First-principles data

r2SCAN meta-GGA gives Y5Ni2Pd (I4/mcm, no. 140) a field gradient Vzz (Ni) of -4.17 ×10²¹ V/m², a field gradient's asymmetry (Ni) of 0.10, a quadrupole coupling size (Ni) of 16.3 MHz, a highest NQR line (Ni) of 8.18 MHz, a field gradient Vzz (Pd) of -3.22 ×10²¹ V/m² and a field gradient's asymmetry (Pd) of 0.00.
r2SCAN+U gives Tl4PbPu3O12 (Im-3m, no. 229) a mean Bader charge (Tl) of 0.78 e, a mean Bader charge (Pb) of 1.53 e, a mean Bader charge (Pu) of 2.69 e and a mean Bader charge (O) of -1.06 e.
r2SCAN+rVV10 gives V8N(110) on top of Ba2In2O5(100) (remark: this method failed a lab check: work of separation) a work of separation of 3.87 J/m².
revTPSS predicts that Ti2AuN (Cmcm, no. 63) has a density of 9.71 g/cm³ and a states at Fermi level of 0.38 per eV per atom.
DFT-LDA predicts that a substitutional Hf impurity at the Zr site (Hf_Zr) in ZrMnFeP2 (I-4m2, no. 119) (1 out of 5) (remark: doubtful: it includes the strain energy of another functional's geometry) has a substitution energy of 0.30 eV.
r2SCAN+rVV10 predicts that Fm-3m HfO2(110) on P213 RuGe(110) has a work of separation of 1.34 J/m², a shortest distance across of 1.84 Å and an interface dipole of -1.04 eV.
r2SCAN+rVV10 predicts that CsLaCdBr6 (P-31c, no. 163) has an energy of formation of -1.77 eV per atom.
r2SCAN meta-GGA gives Ca3Zn3Al (C2/m) a mean Bader basin volume (Ca) of 16.3 Å³, a mean Bader basin volume (Zn) of 33.1 Å³ and a mean Bader basin volume (Al) of 21.3 Å³.
r2SCAN with HSE06 band edges gives a substitutional Mo impurity at the vanadium site (Mo_V) in scheelite-type YVO4 (remark: further charges may be stable) a unpaired electrons (charge +1) of 0.00 and a unpaired electrons (charge 0) of 1.
mBEEF gives Sr3MnN3 (P6_3/m, no. 176) (alternating spin-up and spin-down (0001) planes) a net moment of 0.00 μB per atom.
v2-sregTM gives TiMnCo6 (P4/mmm, no. 123) a density of states within about 0.2 eV of the Fermi level of 1.148 states/eV per atom, a spin polarisation near the Fermi level of -20.95 % and a largest spin moment on one atom of 1.078 μB.
TPSSh gives Y2SeO6 (I-42m, no. 121) ((110) plane strained biaxially by -1%) a computed smallest direct gap of 5.037 eV.
r2SCAN+rVV10 predicts that BaBi2CuS4 (Cmcm, no. 63) has an interband ε2 (0.5 eV) of 6.4, an interband ε2 (0.75 eV) of 5.5, an interband ε2 (1 eV) of 5.5, an interband ε2 (1.25 eV) of 0.73, an interband ε2 (1.5 eV) of 1.2 and an interband ε2 (2 eV) of 7.2.
r2SCAN meta-GGA gives Pd2ZnAl4 (P4/mmm, no. 123) an absorption of a small sphere in water (400 to 700 nm) of 15 μm²/μm³ and an absorption of a small sphere in water (700 to 1350 nm) of 6.2 μm²/μm³.
r2SCAN+D3(BJ) predicts that C5H5BO4 (P2_1/c, no. 14) ((001) plane strained biaxially by -1.2%) has a mean electron mass of 5.02 electron masses.
DFT-LDA predicts that TiF (R-3m, no. 166) ((0001) plane strained biaxially by +2%) (remark: doubtful: the average over energy may be far from the value at the Fermi level itself, and can even change the other way) has a density of states within about 0.2 eV of the Fermi level of 0.413 states/eV per atom and a mean Fermi velocity of 1.188 10⁵ m/s.